At the r2SCAN meta-GGA level, Nb-doped Cu at 600 K shows a grain-boundary segregation free energy ΔG$_{seg}$ of -0.705 eV, a minimum segregation energy of -0.826 eV and a volume change per solute atom of 8.15 Å³.
According to r2SCAN meta-GGA, Be-doped Ta at 650 K has a grain-boundary segregation free energy ΔG$_{seg}$ of -2.905 eV, a minimum segregation energy of -2.729 eV and a volume change per solute atom of -6.760 Å³.